DFT results

1. MgO (Fm-3m): DFT (r2SCAN) volume of the conventional unit cell 73.83 Å³, number of atoms in the cell 8